Compound  Space group  System  Theory  Remark  Result
clinoenstatite-type MgGeO₃  -  F_O center, Wyck. 8f, x/a = 0.12, y/b = 0.26, z/c = 0.12  r2SCAN with HSE06 band edges  -  full width at half maximum of the emission band at 300 K for hole capture at charge 0 0.87 eV
alpha-Si₃N₄  -  Taᵢ center  DFT-HSE06  -  PL band width W(300 K) for electron capture by the +2 state 0.53 eV
wurtzite AlN  P63mc  interstitial Fe  DD-RSH-CAM  -  full width at half maximum of the emission band at 300 K for hole capture at charge 0 0.77 eV
orthorhombic Ba₂SiO₄  -  Ni_Si center  r2SCAN with HSE06 band edges  -  full width at half maximum of the emission band at 300 K for hole capture at charge -2 0.67 eV
Ba₇Zr(BO₃)₆  R-3  Co_Zr center  r2SCAN with HSE06 band edges  -  PL band width W(300 K) for electron capture by the -1 state 0.72 eV
wurtzite GaN  P6₃mc  Feᵢ center  r2SCAN with HSE06 band edges  -  full width at half maximum of the emission band at 300 K for hole capture at charge +1 0.49 eV
BaSr₂O₃  Immm  N_O center, 4j, frac. coords. 0.5 0 0.18  r2SCAN with HSE06 band edges  -  full width at half maximum of the emission band at 300 K for hole capture at charge -1 0.53 eV
Zn₄(P₂S₆)₃  C2/m  V_S center, 4i site at (0.4, 0, 0.12)  r2SCAN+rVV10 with HSE06 band edges  further charges may be stable; From another starting structure this defect rearranged the whole cell, so a lower form exists, its energies are upper limits, and its levels may be wrong  full width at half maximum of the emission band at 300 K for hole capture at charge -1 0.65 eV